Boltzmann equation in r2SCAN+U predicts that InMnRb6O6 (P-1, triclinic) has a coherence fraction κ_C/κ_L at 300 K (r2SCAN+U, BTE) of 41.56 % and an average frequency-normalised phonon broadening at 300 K from r2SCAN+U Boltzmann transport calculations of 6.21 %.